Simulation summary

With at 0 K, r2SCAN, we obtain for NaLiZnSe2 (Amm2) a largest linear electro-optic coefficient at constant strain of 2.20 pm/V, a constant-strain EO figure of merit n³r in the most favorable direction of 23.6 pm/V and a maximum clamped n³r/ε (ε along the applied field) of 2.93 pm/V.
Calculations on NaLaSnSe4 (Ama2) with at 0 K, r2SCAN+rVV10 yield a largest linear electro-optic coefficient at constant strain of 8.61 pm/V, a maximum n³r (clamped) of 151.8 pm/V and a constant-strain n³r normalised by the permittivity along the field for the most favourable direction of 10.34 pm/V.
With at 0 K, r2SCAN, we obtain for NaVO3 (R3c) a largest linear electro-optic coefficient at constant strain of 21.70 pm/V, a maximum n³r (clamped) of 234.2 pm/V and a constant-strain n³r normalised by the permittivity along the field for the most favourable direction of 16.69 pm/V.